Simulation summary

formula & space group & method & remark & result \\
\hline
Cu$_2$NaSe$_4$V & Cc & r²SCAN+rVV10 & - & magnetic moment 0.00 μB per formula unit \\
CoNi$_2$Sn & F-43m & PBEsol & another spin order may be lower & magnetic moment per formula unit 0.87 μB \\
Ba2Ti6O13 & C2/m & r²SCAN+U+rVV10 & - & net moment 0.00 μB/formula unit \\
CaIn$_2$NbZr$_2$ & P4/mmm & PBEsol & - & net magnetic moment 0.00 μB/formula unit \\
Co$_3$Cu & P6$_3$/mmc & r2SCAN & - & net magnetic moment 5.63 μB per formula unit \\
CaP$_2$Sn$_2$ & R-3m & r²SCAN+rVV10 & - & magnetic moment per formula unit 0.00 μB \\
Co$_3$NbV$_2$ & P4/mmm & r²SCAN+SOC & another spin order may be lower & total magnetic moment 3.71 μB/formula unit \\
Cr$_4$GeO$_{18}$Ti$_5$ & P-1 & HSEsol & - & net moment per formula unit 0.00 μB \\